Calculated properties

Formula  Symmetry  Functional  Result
calcium indium gallium oxide Ca2InGaO5  Cmc21, #36  DFT-r2SCAN  electron density of states mass 0.35 m_e; effective density of conduction states at 300 K 5.1e+18 per cm³; distance to the next conduction band 1.35 eV; hole mass 2.2 m_e; hole density of states mass 7.6 m_e; effective density of valence states at 300 K 5.2e+20 per cm³
C16H11NO2  P-1, #2  r²SCAN+rVV10  electron density of states mass 3.1 m_e; effective density of conduction states at 300 K 1.4e+20 per cm³; distance to the next conduction band 0.20 eV; hole mass 3.8 m_e; hole density of states mass 3.8 m_e; effective density of valence states at 300 K 1.8e+20 per cm³
Eu2BN2I  R-3m, #166  DFT-r2SCAN  electron density of states mass 0.40 m_e; effective density of conduction states at 300 K 6.4e+18 per cm³; distance to the next conduction band of its spin 1.69 eV; distance to the conduction bottom of the other spin 0.06 eV; hole mass 16 m_e; hole density of states mass 19 m_e
Zn2CoAsO6  C2/c, #15  r²SCAN+U  electron density of states mass 4.5 m_e; effective density of conduction states at 300 K 2.4e+20 per cm³; distance to the next conduction band 0.00 eV; hole mass 4.8 m_e; hole density of states mass 7.0 m_e; effective density of valence states at 300 K 4.7e+20 per cm³
cesium magnesium plutonium selenide Cs2MgPu2Se6  C2/m, #12  r²SCAN+rVV10  electron density of states mass 11 m_e; effective density of conduction states at 300 K 9.1e+20 per cm³; distance to the next conduction band of its spin 0.00 eV; distance to the conduction bottom of the other spin 1.40 eV; hole mass 3.2 m_e; hole density of states mass 2.4 m_e
trirutile cobalt(II) antimonate  -  r²SCAN+U  electron density of states mass 0.28 m_e; effective density of conduction states at 300 K 3.8e+18 per cm³; distance to the next conduction band of its spin 2.09 eV; hole mass 15 m_e; hole density of states mass 11 m_e; effective density of valence states at 300 K 9.4e+20 per cm³
Li4Sm3HoSe8  R-3m  DFT-r2SCAN  electron density of states mass 0.67 m_e; effective density of conduction states at 300 K 1.4e+19 per cm³; distance to the next conduction band 0.03 eV; hole mass 0.76 m_e; hole density of states mass 1.9 m_e; effective density of valence states at 300 K 6.4e+19 per cm³
In3PS3  Pmn21  r²SCAN+rVV10  electron density of states mass 0.19 m_e; effective density of conduction states at 300 K 2e+18 per cm³; distance to the next conduction band 0.82 eV; hole mass 1.4 m_e; hole density of states mass 2.5 m_e; effective density of valence states at 300 K 1e+20 per cm³
C14H38N8NiO12  P-1  r²SCAN+rVV10  electron density of states mass 8.2 m_e; effective density of conduction states at 300 K 5.9e+20 per cm³; distance to the next conduction band of its spin 0.07 eV; distance to the conduction bottom of the other spin 0.01 eV; hole mass 19 m_e; hole density of states mass 7.5 m_e
CsK2SbS4  I-42m  r²SCAN+rVV10  electron density of states mass 1.3 m_e; effective density of conduction states at 300 K 3.6e+19 per cm³; distance to the next conduction band 1.73 eV; hole mass 4.5 m_e; hole density of states mass 5.9 m_e; effective density of valence states at 300 K 3.6e+20 per cm³
sodium indium uranium chloride Na2InUCl8  P2/m, #10  r²SCAN+U  electron density of states mass 0.53 m_e; effective density of conduction states at 300 K 9.7e+18 per cm³; distance to the next conduction band of its spin 1.68 eV; distance to the conduction bottom of the other spin 0.12 eV; hole density of states mass 23 m_e; effective density of valence states at 300 K 2.8e+21 per cm³
strontium calcium tungsten nitride SrCa2WN4  Pmn21, #31  DFT-r2SCAN  electron density of states mass 1.4 m_e; effective density of conduction states at 300 K 4.2e+19 per cm³; distance to the next conduction band 0.06 eV; hole mass 2.9 m_e; hole density of states mass 3.3 m_e; effective density of valence states at 300 K 1.5e+20 per cm³
MnSnGeO6  P42nm  r²SCAN+U  electron density of states mass 1.9 m_e; effective density of conduction states at 300 K 6.5e+19 per cm³; distance to the next conduction band of its spin 0.00 eV; distance to the conduction bottom of the other spin 0.97 eV; hole mass 1.6 m_e; hole density of states mass 0.98 m_e
Li4TiSnO6  C2  DFT-r2SCAN  electron density of states mass 3.2 m_e; effective density of conduction states at 300 K 1.4e+20 per cm³; distance to the next conduction band 0.32 eV; hole mass 2.7 m_e; hole density of states mass 8.6 m_e; effective density of valence states at 300 K 6.3e+20 per cm³
rubidium magnesium arsenide Rb4MgAs2  R-3m, #166  r²SCAN+rVV10  electron density of states mass 0.23 m_e; effective density of conduction states at 300 K 2.8e+18 per cm³; distance to the next conduction band 2.28 eV; hole mass 3.3 m_e; hole density of states mass 7.2 m_e; effective density of valence states at 300 K 4.9e+20 per cm³
Na2HgGeS4  I-4, #82  r²SCAN+rVV10  electron density of states mass 0.31 m_e; effective density of conduction states at 300 K 4.4e+18 per cm³; distance to the next conduction band 1.61 eV; hole mass 2.0 m_e; hole density of states mass 3.2 m_e; effective density of valence states at 300 K 1.5e+20 per cm³
KNpGeO5  C2/c  DFT-r2SCAN  electron density of states mass 11 m_e; effective density of conduction states at 300 K 9e+20 per cm³; distance to the next conduction band of its spin 0.00 eV; hole mass 24 m_e; hole density of states mass 15 m_e; effective density of valence states at 300 K 1.4e+21 per cm³
rubidium beryllium rhodium fluoride RbBe2RhF8  R-3m, #166  DFT-r2SCAN  electron density of states mass 22 m_e; effective density of conduction states at 300 K 2.7e+21 per cm³; distance to the next conduction band 0.01 eV; hole mass 10 m_e; hole density of states mass 30 m_e; effective density of valence states at 300 K 4.1e+21 per cm³
calcium hafnium oxide Ca2HfO4  Pbam, #55  DFT-r2SCAN  electron density of states mass 0.76 m_e; effective density of conduction states at 300 K 1.6e+19 per cm³; distance to the next conduction band 0.32 eV; hole mass 2.7 m_e; hole density of states mass 3.4 m_e; effective density of valence states at 300 K 1.6e+20 per cm³
lithium scandium iridium antimonide LiScIrSb  F-43m, #216  DFT-r2SCAN  electron density of states mass 1.5 m_e; effective density of conduction states at 300 K 4.5e+19 per cm³; distance to the next conduction band 0.88 eV; hole mass 0.33 m_e; hole density of states mass 2.2 m_e; effective density of valence states at 300 K 8.4e+19 per cm³
rubidium cadmium arsenide RbCdAs  P63/mmc, #194  r²SCAN+rVV10  electron density of states mass 0.048 m_e; effective density of conduction states at 300 K 2.7e+17 per cm³; distance to the next conduction band 0.49 eV; hole mass 0.40 m_e; hole density of states mass 0.97 m_e; effective density of valence states at 300 K 2.4e+19 per cm³
calcium zinc fluoride Ca2Zn7F18  P-1, #2  DFT-r2SCAN  electron density of states mass 0.51 m_e; effective density of conduction states at 300 K 9e+18 per cm³; distance to the next conduction band 2.65 eV; hole mass 11 m_e; hole density of states mass 11 m_e; effective density of valence states at 300 K 8.8e+20 per cm³
ordered Cs0.25Na0.5Li0.25F  Cmcm, #63  DFT-r2SCAN  electron density of states mass 0.54 m_e; effective density of conduction states at 300 K 1e+19 per cm³; distance to the next conduction band 0.95 eV; hole mass 6.5 m_e; hole density of states mass 17 m_e; effective density of valence states at 300 K 1.8e+21 per cm³
lead bismuth fluoride PbBiF7  P21, #4  DFT-r2SCAN  electron density of states mass 1.3 m_e; effective density of conduction states at 300 K 3.7e+19 per cm³; distance to the next conduction band 0.39 eV; hole mass 0.84 m_e; hole density of states mass 1.1 m_e; effective density of valence states at 300 K 3.1e+19 per cm³
NaCuCd2F8  Cmmm  DFT-r2SCAN  electron density of states mass 7.6 m_e; effective density of conduction states at 300 K 5.3e+20 per cm³; distance to the next conduction band of its spin 0.28 eV; hole mass 15 m_e; hole density of states mass 12 m_e; effective density of valence states at 300 K 1.1e+21 per cm³
C16H12FeO2Se  P-1  r²SCAN+rVV10  electron density of states mass 5.5 m_e; effective density of conduction states at 300 K 3.3e+20 per cm³; distance to the next conduction band 0.22 eV; hole mass 5.5 m_e; hole density of states mass 9.1 m_e; effective density of valence states at 300 K 6.9e+20 per cm³
actinium copper thorium nitride AcCuTh2N4  Cmcm, #63  DFT-r2SCAN  electron density of states mass 1.8 m_e; effective density of conduction states at 300 K 6e+19 per cm³; distance to the next conduction band 0.00 eV; hole mass 1.5 m_e; hole density of states mass 2.7 m_e; effective density of valence states at 300 K 1.1e+20 per cm³
C3H2N6O2  P212121  r²SCAN+rVV10  electron density of states mass 19 m_e; effective density of conduction states at 300 K 2e+21 per cm³; distance to the next conduction band 0.00 eV; hole mass 48 m_e; hole density of states mass 25 m_e; effective density of valence states at 300 K 3.1e+21 per cm³
francium zinc phosphide Fr4ZnP2  R-3m, #166  r²SCAN+rVV10  electron density of states mass 0.24 m_e; effective density of conduction states at 300 K 2.9e+18 per cm³; distance to the next conduction band 1.41 eV; hole mass 1.2 m_e; hole density of states mass 2.3 m_e; effective density of valence states at 300 K 8.7e+19 per cm³
KMn2O(HPO4)(PO4)  P21/m, #11  r²SCAN+U  electron density of states mass 1.3 m_e; effective density of conduction states at 300 K 3.8e+19 per cm³; distance to the next conduction band of its spin 0.29 eV; distance to the conduction bottom of the other spin 2.43 eV; hole mass 2.6 m_e; hole density of states mass 3.3 m_e
Mg3Cr4(PO4)6  P-1, #2  r²SCAN+U  electron density of states mass 6.6 m_e; effective density of conduction states at 300 K 4.3e+20 per cm³; distance to the next conduction band of its spin 0.00 eV; hole mass 7.5 m_e; hole density of states mass 9.0 m_e; effective density of valence states at 300 K 6.8e+20 per cm³
Y3VO7  C2221  DFT-r2SCAN  electron density of states mass 2.3 m_e; effective density of conduction states at 300 K 8.8e+19 per cm³; distance to the next conduction band 0.09 eV; hole mass 1.8 m_e; hole density of states mass 2.0 m_e; effective density of valence states at 300 K 7e+19 per cm³